At the HSE06 level, hexagonal zirconium nitride [P-62m] shows a volume of the unit cell (Z = 3) of 78.00 Å³. At the r2SCAN level, VGaAl [Cmmm] shows a cell volume V (Z = 4) of 183.8 Å³. At the r²SCAN+D3(BJ)-ATM+SOC level, hexagonal Sc3LiIn3Si2 [P-62m] shows a unit cell volume (Z = 1) of 171.5 Å³. According to r2SCAN, tetragonal ScGa2 [I41/amd] has a cell volume V (24 atoms) of 425.3 Å³ and a volume per atom of 17.72 Å³. According to PBEsol, monoclinic Lu2ScS4 [Cm] has a cell volume V (14 atoms) of 292.5 Å³. According to r²SCAN+rVV10, tetragonal Ni7SbAs2 [I4/mmm] has a unit cell volume of 256.2 Å³, a number of atoms in the cell of 20 and a volume per atom of 12.81 Å³. At the WC level, CoNiSi4 [Pmmn] shows a conventional cell volume of 153.5 Å³ and a number of atoms in the cell of 12. According to PET-MAD-S 1.6 (machine-learned potential), Ta2VC3 [Immm] has a unit cell volume of 125.1 Å³ and a number of atoms in the cell of 12. At the MACE-MPA-0 (machine-learned potential) level, tetragonal Nb2Co2Ga [P4/mbm] shows a conventional cell volume (Z = 2) of 144.9 Å³. According to r2SCAN, monoclinic Y2NiGe [P21/m] has a unit-cell volume (Z = 2) of 173.8 Å³. According to MACE-MPA-0 (machine-learned potential), monoclinic CsRbO2Cl [Cm] has a cell volume V (10 atoms) of 311.5 Å³ and a volume per atom of 31.15 Å³. At the r2SCAN level, orthorhombic TaGa [Cmcm] shows a cell volume V of 129.4 Å³ and a number of atoms in the cell of 8.